## cinnabar (HgS) (space group P3221)
r²SCAN+rVV10 results
ω_max: 358 1/cm
highest long-wavelength LO phonon frequency ω_LO: 358 1/cm
first moment of the normalized phonon density of states: 154 1/cm
Θ_D from the first moment of the phonon DOS: 296 K
largest phonon band gap: 90 1/cm
ZPVE: 28.7 meV per atom
measured: HgS (phase not stated): Debye temperature = 152 K (calorimetric, extrapolated to 0 K)

## CBTS (space group P3121), hole carriers
HSE06 with spin–orbit coupling results
maximum PF/τ at 300 K: 5.2 ×10¹⁰ W/(m K² s)
maximum PF/τ at 600 K: 13 ×10¹⁰ W/(m K² s)
maximum PF/τ at 900 K: 20 ×10¹⁰ W/(m K² s)

## zinc tungstate (space group P2/c)
r2SCAN results
G-modulus: 55 GPa
E-modulus: 149 GPa

## FeNi5Pt2 (space group Pbam)
r2SCAN results
heat of formation: -0.16 eV per atom

## Mg2Ru2Sn, (100) surface slab, about 10 Å thick, orientation given in the ordered crystal's axes, with silver in place of the outermost magnesium
HSE06 results
calculated VBM–CBM gap: 0.00 eV

## Ca6TaO8 (space group Fm-3m)
r2SCAN results
net spin moment: 0.02 Bohr magnetons per atom

## KNa3WO5 (space group C2/m), hole carriers
r²SCAN with spin–orbit coupling results
remark: The holes are so heavy that they may hop rather than move in bands, which the calculation assumes
S (300 K, doping 1e+18 cm⁻³): 767 μV/K
S (300 K, doping 1e+19 cm⁻³): 568 μV/K
S (300 K, doping 1e+20 cm⁻³): 370 μV/K
S (300 K, doping 1e+21 cm⁻³): 169 μV/K

## Cs2WBr4F2 (space group C2/m)
r²SCAN+U+rVV10 results
mean net atomic charge of Cs from Bader analysis: 0.87 e
mean net atomic charge of W from Bader analysis: 2.20 e
mean net atomic charge of Br from Bader analysis: -0.62 e
mean net atomic charge of F from Bader analysis: -0.74 e

## CoAg (space group R-3m), under biaxial strain of -0.8% in the (0001) plane
PBEsol+DMFT results
max. long-lived d moment (PM state): 1.427 Bohr magnetons
maximum equal-time d-shell moment: 1.796 Bohr magnetons
quasiparticle mass enhancement: 5.245

## KPtPaTe3 (space group Cmcm)
r²SCAN with spin–orbit coupling results
spin splitting of the valence band: 0.00 meV
valence-band spin-splitting coefficient α: 0.00 eV Å
conduction-electron spin splitting: 0.00 meV
CB spin-splitting coefficient α: 0.00 eV Å

## 211 MAX phase Ta2AlC
r²SCAN+SOC results
heat of formation: -0.62 eV per atom

## titanium nitride (100)/dititanium oxide (0001) junction
r²SCAN+rVV10 results
work of separation: 3.18 J/m^2
shortest interatomic distance across the interface: 2.04 angstrom
contact potential difference Φ(TiN) − Φ(Ti2O): -1.84 eV

## bilayer with BiITe on top of In2Se3-oct
r²SCAN+rVV10 results
E_b: 12.4 meV Å⁻²
interlayer distance: 3.54 angstrom
interface dipole barrier: -0.154 eV

## ErNiSb (space group F-43m), at the lattice parameters of ErNiBi
LDA results
net spin moment: 0.92 Bohr magnetons per atom

## TiVB2 (space group P21/m), 4/4 SL
PBEsol results
average DOS within approximately ±0.4 eV of the Fermi level: 0.450 states/eV per atom

## WMo2STe3Se2 (space group Cm)
r²SCAN+rVV10 results
average volume per atom: 23.3 A^3/atom

## ScPtB4 (space group Pbam)
r2SCAN results
mean Sc Bader volume: 9.7 Å3
mean Pt Bader volume: 16.6 Å3
mean B Bader volume: 8.3 Å3

## YPt9In2 (space group P4/mmm)
r2SCAN results
Y 4d electron count per atom (filled states): 2.2
centroid of the occupied Y 4d PDOS (E_F = 0): -3.28 eV
Pt 5d electron count per atom (filled states): 9.0
centroid of the occupied Pt 5d PDOS (E_F = 0): -3.08 eV
In 5s electron count per atom (filled states): 1.2
centroid of the occupied In 5s PDOS (E_F = 0): -6.20 eV

## Sc2Pd9Ag (space group P4/mmm)
r2SCAN results
remark: metallic, and in good metals electrons carry most of the heat
bulk-to-shear modulus ratio: 3.06
longitudinal sound velocity: 4.71 km s⁻¹
transverse acoustic velocity: 2.24 km s⁻¹
average sound speed v_avg: 2.52 km s⁻¹
characteristic Debye temperature Θ: 301 K
minimal lattice thermal conductivity (k_min): 0.82 W/mK

## CsHgIn6 (space group P4/mmm)
Meep, on r²SCAN results
365 nm extinction ratio as a wire-grid polarizer: 26.4 dB
wire-grid transmittance T at λ = 365 nm: 70 %

## La3RhAg (space group Cmcm)
r2SCAN results
plasma frequency: 2.67 eV
r.m.s. Fermi speed: 2.61 ×10⁵ m/s
resistivity–mean free path product (ρλ): 19.9 ×10⁻¹⁶ Ω m²
minimum plasma frequency: 2.14 eV
maximum plasma frequency: 3.02 eV
ρλ along the most favorable axis: 17.0 ×10⁻¹⁶ Ω m²

## Ti5Ir (space group Cmmm)
r2SCAN results
shortest Ti–Ir distance: 2.71 angstrom
shortest Ti–Ti distance: 2.74 angstrom

## CaAg(010)/trigonal lanthanum oxide (01-11) junction
r²SCAN+rVV10 results
remark: this method failed a lab check: work of separation
work of separation: 0.87 J/m^2

## Pnma BaCu2Se2(001) on I-42m Ag2BaGeS4(110)
r²SCAN+rVV10 results
work of separation: 1.05 J/m^2
shortest interatomic distance across the interface: 2.22 angstrom
potential step due to the interface dipole: 0.59 eV